First-principles data

Cu3O4 [Pnnm, orthorhombic] / the learned potential PET-MAD, at its own relaxed structure and not DFT's / equilibrium volume predicted by a machine-learned interatomic potential 11.04 Å^3/atom / E_f (MLIP energies, MLIP-relaxed geometries) -0.644 eV atom⁻¹ / formation energy with respect to competing phases, with relaxations and energies from the same ML interatomic potential 42 meV/atom
Pd5Au2Hg2Sb [Cmmm] / r2SCAN meta-GGA / density ρ 14.03 g/cm³ / energy above the convex hull of competing phases 57 meV/atom / atomisation energy per atom 3.30 eV atom⁻¹ / N(EF) 0.42 per eV per atom
Ga2SeSi [I-42d, tetragonal], Ga vacancy / r2SCAN with HSE06 band edges / transition level (+1/-1) above Ev 0.37 eV / transition level (+1/-1) below Ec 1.39 eV / double acceptor level (-1/-2) above Ev 1.44 eV / double acceptor level (-1/-2) below Ec 0.31 eV / triple acceptor level (-2/-3) above Ev 1.64 eV / triple acceptor level (-2/-3) below Ec 0.12 eV
Sc2Co3Cu [R-3m] / r2SCAN meta-GGA (remark: metallic, and in good metals electrons carry most of the heat) / bulk-to-shear modulus ratio 2.43 / longitudinal acoustic velocity 5.55 km/s / speed of sound (transverse waves) 2.86 km/s / vm 3.20 km/s / Debye temperature TD 395 K / minimum phonon thermal conductivity 1.1 W/mK
colusite Cu13Ge3S16W / r2SCAN meta-GGA / per-axis rms displacement of Cu atoms from equilibrium at 298 K 0.116 Å / per-axis rms displacement of Ge atoms from equilibrium at 298 K 0.085 Å / per-axis rms displacement of W atoms from equilibrium at 298 K 0.071 Å / per-axis rms displacement of S atoms from equilibrium at 298 K 0.091 Å
FeGa4La [Pmma, orthorhombic] / r2SCAN meta-GGA / formation energy per atom -0.39 eV atom⁻¹
La2PPd2Pt4 [I4/mmm, tetragonal] / r2SCAN meta-GGA / volume 18.9 Å^3/atom
KSe2V [R-3m, rhombohedral] / r2SCAN meta-GGA / E above hull 32 meV/atom / atomisation energy per atom 3.81 eV atom⁻¹ / density ρ 4.30 g/cm³
Rb3ZnH5 [I4/mcm], holes / HSE06 with spin–orbit coupling / Seebeck coefficient S at T = 600 K and doping concentration 1e+18 cm⁻³ 600 uV/K / Seebeck coefficient S at T = 600 K and doping concentration 1e+19 cm⁻³ 402 uV/K / Seebeck coefficient S at T = 600 K and doping concentration 1e+20 cm⁻³ 213 uV/K / Seebeck coefficient S at T = 600 K and doping concentration 1e+21 cm⁻³ 71 uV/K
Au2Y [Cmcm, orthorhombic] / r2SCAN meta-GGA / average QTAIM charge of Y 1.84 e / average QTAIM charge of Au -0.92 e
FeMnNi2 [R3m, rhombohedral] / MEAM (force field) / lowest ω_opt(Γ) (< 0 if imaginary) 82.91 cm-1
Na2AuP [Cmcm] / r2SCAN meta-GGA / E above hull 0.0 meV/atom / atomisation energy per atom 2.81 eV atom⁻¹ / density ρ 5.33 g/cm³ / spin-orbit-corrected formation energy per atom -0.576 eV atom⁻¹
HfSe [P-6m2, hexagonal] / MS-PBEl / formation energy per atom -1.17 eV atom⁻¹
AlGeLiO4 [Imma, orthorhombic] / HSE06 hybrid DFT / computed energy band gap 6.00 eV
CH7N7O4 [P-1] / r2SCAN with spin–orbit coupling / spin-orbit-induced spin splitting in the valence band 0.00 meV / valence-band spin-splitting coefficient α 0.00 eV Å / spin splitting ΔCB 0.00 meV / spin-splitting parameter α of the conduction band 0.00 eV Å
NiO3Si [C2/c, monoclinic] / r2SCAN+rVV10 / computed largest energy gap near the Fermi level 2.375 eV / computed electronic gap between occupied and empty levels 2.375 eV
Ba2RuO3 [Immm] / r2SCAN meta-GGA / electron effective mass 1.20 m_0
B2PAs [I-42d], (110) surface, 8.2 Å film / r2SCAN meta-GGA / specific surface energy 1.84 J m⁻²
HfSe8Ti3 [C2/m, monoclinic] / DFT (PBEsol) / volume 21.5 Å^3/atom
PoSe3 [Im-3m], +2.25% biaxial strain in the (001) plane, other dimensions held / DFT (PBEsol) (remark: doubtful) / strain energy 12.12 meV/atom
Er2Ni2In [P4/mbm] / r2SCAN meta-GGA / volume-normalized absorption cross section of a small nanosphere in water (400–700 nm) 18 μm²/μm³ / volume-normalized absorption cross section of a small nanosphere in water (700–1350 nm) 5.3 μm²/μm³
NbAuAl2 [P4/mmm] / optB88-vdW / bulk elastic modulus 141 GPa
ZnGaAlSe4 [I-4] / r2SCAN meta-GGA / single-crystal elastic constant C11 70.8 GPa / single-crystal elastic constant C12 43.7 GPa / single-crystal elastic constant C13 30.7 GPa / single-crystal elastic constant C33 67.4 GPa / single-crystal elastic constant C44 33.8 GPa / single-crystal elastic constant C66 47.6 GPa
BiSb5Sr8 [I-4, tetragonal] / r2SCAN+rVV10 / computed band gap with SOC 0.00 eV
CrMg6O8V [P4/mmm, tetragonal] / r2SCAN+U / shear modulus of elasticity 113 GPa / Young's modulus E 279 GPa / Poisson's ratio (μ) 0.23 / density ρ 4.07 g/cm³ / AU 0.10
Br7TiTl3 [Cm, monoclinic] / r2SCAN+rVV10 / E above hull 75 meV/atom / atomisation energy per atom 3.12 eV atom⁻¹ / density ρ 5.46 g/cm³ / spin-orbit-corrected formation energy per atom -1.045 eV atom⁻¹
Ga2SSe2 [Cc, monoclinic] / r2SCAN meta-GGA / out-of-plane (⊥ ab) electron effective mass m* 0.19 m_0 / electron effective mass along [010] 0.26 m_0 / effective mass of electrons along the crystallographic a axis 0.28 m_0
C14H16N6NiO4S2 [P-1, triclinic] / r2SCAN+rVV10 / number of electrons in occupied 3d states per Ni atom 8.2 / centroid of the occupied Ni 3d PDOS (E_VBM = 0) -1.46 eV / number of electrons in occupied 2p states per C atom 2.5 / centroid of the occupied C 2p PDOS (E_VBM = 0) -5.35 eV / number of electrons in occupied 2p states per O atom 4.9 / centroid of the occupied O 2p PDOS (E_VBM = 0) -4.23 eV
Ba3IrO9Sc2 [P-3m1, trigonal] / HSE06 hybrid DFT / computed energy band gap 1.30 eV
Ni2WZn3 [P4/mmm, tetragonal] / DFT (PBEsol) / lowest ω_opt(Γ) (< 0 if imaginary) 80.36 cm-1
C2INO [P-1, triclinic], at p = 8 GPa / r2SCAN+D3(BJ) / computed energy band gap 0.92 eV
Cu3Fe6Mn2Pd [P4/mmm, tetragonal] / PET-OMat-S (machine-learned potential) / formation energy per atom 0.10 eV atom⁻¹